{"compound": "TiSbTe4", "space_group": "C2/m", "method": "r2SCAN+rVV10", "stiffness coefficient c11 [GPa]": 45.0, "stiffness coefficient c12 [GPa]": 20.2, "stiffness coefficient c13 [GPa]": 28.0, "stiffness coefficient c22 [GPa]": 63.1, "stiffness coefficient c23 [GPa]": 28.9, "stiffness coefficient c33 [GPa]": 59.0}
{"compound": "C5H6FN3O3", "space_group": "P2_1/m", "method": "r2SCAN+rVV10", "stiffness coefficient c11 [GPa]": 62.1, "stiffness coefficient c12 [GPa]": 1.4, "stiffness coefficient c13 [GPa]": 24.2, "stiffness coefficient c22 [GPa]": 25.4, "stiffness coefficient c23 [GPa]": 2.4, "stiffness coefficient c33 [GPa]": 61.3}
{"compound": "InGeO3", "space_group": "C2/c", "method": "r2SCAN meta-GGA", "stiffness coefficient c44 [GPa]": 24.4, "stiffness coefficient c55 [GPa]": 32.7, "stiffness coefficient c66 [GPa]": 51.6, "stiffness coefficient c15 [GPa]": 10.0, "stiffness coefficient c25 [GPa]": -0.7, "stiffness coefficient c35 [GPa]": 11.1}
{"compound": "ZrW2", "space_group": "Fd-3m", "method": "r2SCAN meta-GGA", "stiffness coefficient c11 [GPa]": 329, "stiffness coefficient c12 [GPa]": 169, "stiffness coefficient c44 [GPa]": 103}
{"compound": "BaCa3S4", "space_group": "P63/mmc", "method": "r2SCAN+rVV10", "stiffness coefficient c11 [GPa]": 99.3, "stiffness coefficient c12 [GPa]": 34.2, "stiffness coefficient c13 [GPa]": 36.3, "stiffness coefficient c33 [GPa]": 108, "stiffness coefficient c44 [GPa]": 44.3}
{"compound": "LaCuPF", "space_group": "P4/nmm", "method": "r2SCAN meta-GGA", "stiffness coefficient c11 [GPa]": 211, "stiffness coefficient c12 [GPa]": 51.8, "stiffness coefficient c13 [GPa]": 81.6, "stiffness coefficient c33 [GPa]": 160, "stiffness coefficient c44 [GPa]": 69.7, "stiffness coefficient c66 [GPa]": 53.0}
{"compound": "SrAsF5", "space_group": "Pbcm", "method": "r2SCAN meta-GGA", "stiffness coefficient c11 [GPa]": 64.2, "stiffness coefficient c12 [GPa]": 27.9, "stiffness coefficient c13 [GPa]": 31.5, "stiffness coefficient c22 [GPa]": 60.5, "stiffness coefficient c23 [GPa]": 27.2, "stiffness coefficient c33 [GPa]": 71.1}
{"compound": "Y6SiS5", "space_group": "C2/m", "method": "r2SCAN meta-GGA", "stiffness coefficient c46 [GPa]": 25.6}